HgCd2S3 (space group P3m1, no. 156) (lattice parameters set to HgZn2S3 values) was studied in WC, where its effective mass of electrons equals 0.07 m0.

Within PET-OMat, quasi-harmonic to first order (on a structure that the potential relaxed and DFT didn't), PrOsC2 (space group Amm2, no. 38) is found to have an average linear thermal expansion coefficient at 300 K (machine-learning potential) of 0.4 ×10⁻⁶ K⁻¹, a mean linear thermal expansion coefficient from 300 to 1000 K predicted by a machine-learning potential of 0.6 ×10⁻⁶ K⁻¹, a MLIP-predicted mode-averaged Gruneisen parameter at T = 300 K of 0.06, a linear thermal expansion coefficient along the a axis at 300 K from a machine-learning potential of 4.5 ×10⁻⁶ K⁻¹, a MLIP-predicted axial thermal expansion coefficient α_b at 300 K of -12.1 ×10⁻⁶ K⁻¹ and an axial thermal expansivity (1/c)(dc/dT) at 300 K from an ML potential of 8.7 ×10⁻⁶ K⁻¹.

Within GGA-PBE, thortveitite-type magnesium diarsenate is found to have a calculated density of 3.82 g cm⁻³, a ΔE vs. competing phases of 3 meV/atom and a cohesive energy of the solid of 4.64 eV/atom. In the lab, it shows a density of 3.982 g/cm³ (thortveitite type, directly measured density).

Hf5Cd2Sn3B6 (space group R3m) was studied in r²SCAN, where its average volume per atom equals 15.5 Å³ per atom.

3C-carborundum (uniaxial strain ε = -2% along [001]) was studied in GGA-PBEsol, where its lowest ω_opt(Γ) (< 0 if imaginary) equals 791.8 cm^-1.

ordered AlP0.25As0.75 (space group R3m, no. 160) was studied in r²SCAN, where its reciprocal of the direction-averaged inverse hole effective mass equals 0.304 m0.

antiperovskite Sc3InN was studied in r²SCAN, where its lowest ω_opt(Γ) (< 0 if imaginary) equals 153.4 cm^-1, its e-ph coupling constant equals 0.171 and its electron mean free path (EMFP) at 300 K equals 9.809 nm.

BaMn(CO3)F2 (space group P6_3/m, no. 176) was studied in r²SCAN+U, where its E_f equals -2.73 eV/atom.